First-principles data

zirconium tin oxide ZrSnO₄ (P2₁2₁2₁); DFT-HSE06 (remark: doubtful: it includes the strain energy of another functional's geometry); alloy formation enthalpy from the Pbca parent compounds ZrO₂ and SnO₂: 14.67 meV per atom